Computed values

Crystal, Symmetry, System, Method, Remark, Result
Cu4Ga3AlSe8, P1, -, DFT-r2SCAN, signs depend on the cell's orientation, SHG coefficient d12 -38.4 pm/V; SHG coefficient d13 37.2 pm/V; SHG coefficient d14 -26.9 pm/V; SHG coefficient d16 3.13 pm/V; SHG coefficient d33 2.92 pm/V; SHG coefficient d22 -2.64 pm/V
NiMn₂P₃O₁₂, "C2, no. 5", -, DFT-HSE06, -, calculated band gap 2.16 eV
Hg2BeTe3, Cmc21, P on Te's site, "the study of a defect (r2SCAN+rVV10, against HSE06's band edges)", -, defect formation enthalpy at mid-gap E_F under the growth conditions most favourable to the defect 0.49 eV; defect formation energy at mid-gap on the lowest-energy site under the most favorable growth conditions 0.49 eV
intermetallic MgPd₄Cu, "C2/m, no. 12", -, DFT-r2SCAN, -, single-crystal elastic constant C44 52.9 GPa; single-crystal elastic constant C55 72.7 GPa; single-crystal elastic constant C66 86.8 GPa; single-crystal elastic constant C15 -35.6 GPa; single-crystal elastic constant C25 12.2 GPa; single-crystal elastic constant C35 23.2 GPa